Calculated properties

compound; symmetry; method; remark; result
CuBaAs; #187; GGA-PBEsol; -; conventional cell volume (Z = 1) 72.17 Å³
Pd4SrBa3Te4; #5; MACE-MPA-0 (machine-learned potential); -; "conventional cell volume 719.7 Å³; number of formula units Z 2; volume per atom 29.99 Å³"
In4AuPd2; #12; r²SCAN; -; "conventional cell volume 301.9 Å³; number of formula units Z 2; volume per atom 21.56 Å³"
Cr2PrSi2C; #123; GGA-PBE; -; "conventional cell volume (6 atoms) 86.76 Å³; volume per atom 14.46 Å³"
Zn3CdS2Te2; #115; Stillinger-Weber (force field); -; "conventional cell volume 200.5 Å³; number of formula units Z 1"
CdSrPF; #129; PET-MAD-S 1.6 (machine-learned potential); -; "conventional cell volume (8 atoms) 161.9 Å³; volume per atom 20.23 Å³"
ZrGa2Se4; #156; HSE; -; "conventional cell volume 197.5 Å³; number of atoms in the cell 7; volume per atom 28.22 Å³"
chalcopyrite FeAgSe2; #122; GGA-PBEsol; -; "conventional cell volume 361.2 Å³; number of formula units Z 4; volume per atom 22.58 Å³"
HfCoSi; P4/nmm; r²SCAN; -; conventional cell volume (6 atoms) 86.76 Å³
kesterite SnMgCu2Se4; -; r²SCAN+rVV10; -; conventional cell volume (16 atoms) 378.7 Å³
GeSiC2; #160; GGA-PBEsol; -; "conventional cell volume (hexagonal axes) 138.7 Å³; number of atoms in the cell 12"
AuNa; #225; GGA-PBEsol; -; conventional cell volume (8 atoms) 203.4 Å³
VTiHfN3; #156; GGA-PBE; doubtful; "conventional cell volume 60.67 Å³; number of formula units Z 1"
CrDyO3; #161; r²SCAN+U; -; "conventional cell volume (hexagonal axes) 331.8 Å³; number of atoms in the cell 30"
NiLuO3; #2; r²SCAN+U; -; conventional cell volume (Z = 4) 234.0 Å³
ScP; #194; r²SCAN+rVV10; -; conventional cell volume (Z = 2) 91.52 Å³
Ga4PAs2Sb; #115; TPSS; -; "conventional cell volume 192.2 Å³; number of formula units Z 1"
Fe2YB2; #139; PET-OMat-S (machine-learned potential); -; "conventional cell volume (Z = 2) 122.6 Å³; volume per atom 12.26 Å³"
Ti2TaP; Cmcm; N12; -; conventional cell volume (Z = 4) 237.7 Å³
Hg4Rb3KCs4Te4; #16; r²SCAN; -; "conventional cell volume 678.8 Å³; number of atoms in the cell 16; volume per atom 42.43 Å³"
Zr2LiCsS4; #166; GGA-PBE; -; "conventional cell volume (hexagonal axes) 514.3 Å³; number of formula units Z 3"
NaCl-type GaAs; -; MACE-MPA-0 (machine-learned potential); -; "conventional cell volume 151.6 Å³; number of formula units Z 4"
Ag5Cu3Pd; #44; MACE-MPA-0 (machine-learned potential); -; conventional cell volume (18 atoms) 284.0 Å³
NiRu; #166; r²SCAN; -; conventional cell volume (hexagonal axes, Z = 3) 73.02 Å³
Cr4AlS8; #216; r²SCAN; -; conventional cell volume (52 atoms) 963.0 Å³
Ag3Pd2Mg; #191; GGA-PBEsol; -; conventional cell volume (Z = 1) 108.8 Å³
SnMgKCsS4; #23; PBE0-1/3; -; "conventional cell volume 447.2 Å³; number of formula units Z 2; volume per atom 27.95 Å³"
Co2N; #224; r²SCAN; -; "conventional cell volume 71.88 Å³; number of formula units Z 2; volume per atom 11.98 Å³"
NbTaAl2O8; #30; MACE-MPA-0 (machine-learned potential); -; "conventional cell volume 249.5 Å³; number of atoms in the cell 24"
Zn3Rh2Li; #65; r²SCAN+rVV10; -; "conventional cell volume (12 atoms) 158.6 Å³; volume per atom 13.22 Å³"
Ni3Co; #139; PET-OMat-S (machine-learned potential); -; "conventional cell volume 86.19 Å³; number of atoms in the cell 8"
ReWTa2B6; #38; GGA-PBE; -; conventional cell volume (20 atoms) 193.8 Å³